Computed values

## Hg3OCl [C2/c]
r2SCAN results
ρ: 9.30 g/cm³
ΔE vs. competing phases: -7 meV atom⁻¹
cohesive energy (E_coh): 1.57 eV atom⁻¹
experiment: density 9.88 g/cm³ (poyarkovite, X-ray density)

## diamond (C)
LDA (VWN) results
computed electronic band gap: 4.12 eV
experiment: band gap 5.33 eV (diamond)

## ThLaSi2 [Cmcm]
r2SCAN results
net spin moment: 0.00 μB/atom

## M'-TaYO4 [P2/c]
r2SCAN results
net spin moment: 0.00 μB/atom

## Au3CsTe2 [P-3m1]
SCAN results
computed smallest direct gap: 2.332 eV

## 3R-AlCuO2, under 2 GPa pressure
PBEsol results
lattice parameter along the a axis: 2.837 Å
lattice parameter c: 16.90 Å
ρ: 5.182 g/cm³
average nearest-neighbor distance: 1.863 Å
minimum first-shell coordination distance d_min of Cu: 1.851 Å
d_max from Cu to its first coordination shell: 1.851 Å
experiment: AlCuO2 (delafossite, R-3m) at ambient pressure: a = 2.852, c = 16.83 Å (powder X-ray diffraction); AlCuO2 (rhombohedral, R-3m) at ambient pressure: density 5.104 g/cm³ (X-ray)

## ThRu2Si2 [I4/mmm]
PBEsol results
phonon-limited resistivity along the most conductive direction at 300 K: 10.82 μΩ cm
ratio of the resistivity along the least conductive direction to that along the most conductive: 2.74
Ziman resistivity ρe-ph at T = 77 K: 2.92 μΩ cm
temperature coefficient of the phonon-limited resistivity at 300 K: 0.37 % per K
Drude transport lifetime τtr at T = 300 K: 13.3 fs
plasma frequency (PBEsol): 4.43 eV

## monoclinic GeAs
r2SCAN with independent particles and optB86b-vdW's gap results
independent-particle electronic dielectric constant: 18.34
polarization-dependent absorption edge shift: 0.48 eV